DFT results

We ran r2SCAN on CuGa3 in Immm, orthorhombic and found that its hull distance is 41 meV per atom, its cohesive energy is 3.14 eV atom⁻¹, its density of states at the Fermi level is 0.32 per eV per atom, its bare electronic specific heat coefficient γ is 3.04 mJ/(mol K²) and its volumetric mass density is 6.80 g/cc.